Computed values

At the Boltzmann equation in r2SCAN+rVV10 level, rhombohedral Sb$_{2}$Se$_{3}$ (temperature: 300) shows a mean relative phonon linewidth at 300 K (dispersion-corrected r2SCAN) of 11.3 %.